Q: What does DFT-r2SCAN give for SrMg₂InSn₂ (P-3m1, No. 164)?
A: The bulk modulus is 39 GPa.